compound, symmetry, theory, unit cell volume (32 atoms) [Å³]
ordered NiGe0.25Si0.75, Cmc21, PBEsol, 389.8